DFT results

hexagonal LuAl₃C₃ (P6₃/mmc), temperature: 300, doping: 20 by scattering in proportion to the density of states in r²SCAN with spin-orbit coupling → Seebeck coefficient with 10²⁰ electrons per cm³ at 300 K, with scattering in proportion to the density of states -74 μV/K, Seebeck coefficient with 10²⁰ holes per cm³ at 300 K, with scattering in proportion to the density of states 37 μV/K